Simulation summary

zhangpeishanite (BaClF); PBEsol; conventional cell volume 136.5 Å³; number of formula units Z 2
C2NZr6 (P-31m); MACE-MPA-0 (machine-learned potential); conventional cell volume 152.4 Å³; number of formula units Z 1
KMgNaP2Zn (Pmm2); PBEsol; conventional cell volume (6 atoms) 129.8 Å³; volume per atom 21.63 Å³
As2BaLi2MgO8 (P-3); MACE-MPA-0 (machine-learned potential); conventional cell volume (Z = 1) 174.9 Å³; volume per atom 12.49 Å³
CsCr2F5 (C2/m); r2SCAN+U; conventional cell volume (32 atoms) 542.7 Å³
BBi3O9Te (P63); r2SCAN+D3; conventional cell volume 387.5 Å³; number of atoms in the cell 28
NiO4Sb2 (P21/c); r2SCAN+U+rVV10; conventional cell volume (Z = 2) 218.0 Å³; volume per atom 15.57 Å³
Fe4Mn8Y (Cm); r2SCAN; conventional cell volume 371.5 Å³; number of atoms in the cell 26; volume per atom 14.29 Å³
AlNbO4 (I41md); AM05; conventional cell volume 248.7 Å³; number of atoms in the cell 24; volume per atom 10.36 Å³
CNbRuZr (P63mc); r2SCAN-L; conventional cell volume 117.9 Å³; number of formula units Z 2; volume per atom 14.74 Å³
CHfNb (Pmn21); PET-OMat-S (machine-learned potential); conventional cell volume 92.23 Å³; number of atoms in the cell 6; volume per atom 15.37 Å³
CGaV3 (Cmcm); r2SCAN; conventional cell volume 240.4 Å³; number of formula units Z 4